DFT results

## calcium hydride iodide [P4/nmm]
AMSET in r2SCAN with spin-orbit coupling results
mobility of holes at 300 K by AMSET: 18 cm²/(V s)
peak power factor with holes at 300 K by AMSET: 4.6 μW/(cm K²)
Seebeck coefficient with 10¹⁹ holes per cm³ at 300 K by AMSET: 260 μV/K